## Na₃PuO₄ (Fmmm, No. 69), neutral argon in an interstitial position, calculated in a cell of 32 atoms
r²SCAN results
net spin moment of the cell: 12 μB
largest spin moment on one atom: 3.343 μB

## amorphous Fe₅₁B₂₆Co₁₂P₁₁
r²SCAN results
remark: a learned potential made the glass
density: 6.96 g/cm³

## Na₂PaPuTe₄ (P2/m, No. 10)
HSE results
computed gap of one spin: 2.19 eV

## B11 TiAu (P4/nmm), (100) surface, 9.9 Å film
PET-OMat-S (machine-learned potential) results
surface energy: 1.73 J/m²

## VTi2Si2C5 (P3m1)
r2SCAN+SOC results
density of states within about 0.2 eV of the Fermi level: 0.376 states/eV per atom
largest spin moment on one atom: 0.579 μB
largest orbital moment on one atom, in size: 0.021 μB

## Hf₅Ga₃B (P6₃/mcm, No. 193)
r²SCAN results
nearest neighbours (Hf–B): 2.38 Å
nearest neighbours (Hf–Ga): 2.79 Å
nearest neighbours (Hf–Hf): 2.81 Å

## Ag₃BrF₃ (C2/m, No. 12)
r²SCAN results
site moments (Br): 0.08 μB

## Sb₄Se₃S₃ (P2₁/m, No. 11), electrons
r2SCAN+SOC results
remark: The undoped crystal's own electrons and holes change the coefficient by 10 μV/K or more up to 10¹⁸ per cm³ at 900 K, and the second set's often at heavier doping and lower temperature too. Those values hang on the gap, and on giving electrons and holes the same relaxation time. r2SCAN usually makes a gap too narrow. HSE06 gives these bands a gap of 1.47 eV
Seebeck coefficient at 600 K (doping 1e+18 per cm³): -560 μV/K
Seebeck coefficient at 600 K (doping 1e+19 per cm³): -362 μV/K
Seebeck coefficient at 600 K (doping 1e+20 per cm³): -170 μV/K
Seebeck coefficient at 600 K (doping 1e+21 per cm³): -49 μV/K

## BaCaCu₈P₄ (C2/m, No. 12), +1.5% (100) biaxial strain
rMS-RPBEl results
computed band gap: 0.00 eV

## K₃DySi₂O₇ (P6₃/mcm, No. 193)
r²SCAN results
rms displacement along one axis at 0 K (K): 0.061 Å
rms displacement along one axis at 0 K (Dy): 0.030 Å
rms displacement along one axis at 0 K (Si): 0.041 Å
rms displacement along one axis at 0 K (O): 0.063 Å

## insoluble anhydrite (CaSO₄)
r²SCAN results
lowest optical phonon at the zone centre (negative if imaginary): 60.79 cm⁻¹
mean lattice thermal conductivity at 300 K: 5.806 W/(m K)
mean lattice thermal conductivity at 300 K with a single isotope of each element: 5.856 W/(m K)
expt.: thermal conductivity = 4.8 W/(m K) (anhydrite, approximate value for rock-forming mineral)

## AlB₅N₆ (C2, No. 5)
HSE results
shortest distance between two atoms: 1.561 Å

## NiAu₅Ga₄ (C2/m, No. 12)
r²SCAN results
volume: 17.4 Å³ per atom

## V₄CrAl (P2/m, No. 10)
r²SCAN results
volume: 13.5 Å³ per atom

## pyrite-type MgSe2 (Pa-3), F on Se's site
r2SCAN with HSE06 band edges results
remark: further charges may be stable
emission width at 300 K (electron capture at charge 0): 0.36 eV

## HfPd2Ag (P4/mmm)
HISS results
elastic constant C44: 66.11 GPa